First-principles data

* CsSnI3 (space group R-3m): SevenNet-0 (machine-learned potential) cell volume (hexagonal axes) 742.6 Å³, number of atoms in the cell 15, volume per atom 49.51 Å³
* S2Se4Sn2Zr (space group P3m1): PET-OMat-S+D3(BJ) (machine-learned potential) cell volume 219.7 Å³, number of formula units Z 1
* IrScTe (space group F-43m): r²SCAN+rVV10 cell volume 247.8 Å³, number of formula units Z 4
* ferroelectric lithium niobate (space group R3c): PET-MAD-S 1.6+D3(BJ) (machine-learned potential) cell volume (hexagonal axes) 311.3 Å³, number of atoms in the cell 30